Computed values

ZrNb7 (R-3m) / r²SCAN / net magnetic moment 0.00 μB/atom
Sr3ZnNb2O9 (strontium zinc niobate) (P-3m1, trigonal) / r²SCAN / density 5.63 g/cm³ / energy above competing phases -6 meV/atom / cohesive energy 6.02 eV/atom; vs measured: density = 5.667 g/cm³ (1:2 ordered hexagonal perovskite, theoretical density from lattice parameters)